Computed values

Q: What does rev-vdW-DF2 give for Ti5S2Se4Te4 [P3m1, trigonal]?
A: The DOS within ~0.4 eV of EF is 0.502 states/eV per atom.